Calculations on Hf4Ge2Te3 (P63/mmc) with r²SCAN+rVV10 yield a total magnetic moment of 0.00 μB/formula unit.
Calculations on hexagonal AsMn4Sb3 (No. 194) with r2SCAN yield a magnetic moment of 15.0 μB/formula unit.
Calculations on orthorhombic HfO3Rb2 (No. 63) with r2SCAN yield a net moment of 0.00 μB/formula unit.
Calculations on rhombohedral Ba13S3Se9 (No. 146) with r²SCANh yield a total spin moment of 0.00 μB per formula unit.
With HSEsol, we obtain for triclinic Al7BiIn24N32 (No. 1) a net moment m per formula unit of 0.00 μ_B.
With r2SCAN, we obtain for tetragonal CrO6Y2 (No. 121) a magnetic moment of 0.00 μB per formula unit.
With r²SCAN+rVV10, we obtain for orthorhombic LaLuS3 (No. 63) a magnetic moment per formula unit of 0.00 μB.
Calculations on monoclinic O6PuRa2Sr (No. 14) with r²SCAN+U yield a total magnetic moment per formula unit of 0.00 μB.
With r²SCAN+U, we obtain for trigonal K3O8V3 (No. 164) a total magnetic moment of 0.00 μB/formula unit.
With PBE, we obtain for clinopyroxene MgGeO3 (C2/c) a magnetic moment per formula unit of 0.00 μB.
Calculations on rhombohedral In2SeTe2 (No. 166) with r²SCAN+rVV10 yield a total magnetic moment of 0.00 μB per formula unit.
Calculations on hexagonal AsBeNa (No. 194) with r2SCAN yield a total spin moment per formula unit of 0.00 μB.
With PBEsol, we obtain for orthorhombic O3RhSr (No. 74) a total spin moment of 0.87 μB/formula unit.
With LDA, we obtain for MnPt4Cu3 (Pmmm) (remark: another spin order may be lower) a net magnetic moment of 3.96 μB/formula unit.
Calculations on CuS2 (Pa-3) with r2SCAN yield a total magnetic moment of 0.00 μB per formula unit.
Calculations on monoclinic AsIn3Se6 (No. 8) with r2SCAN yield a magnetic moment per formula unit of 0.00 μB.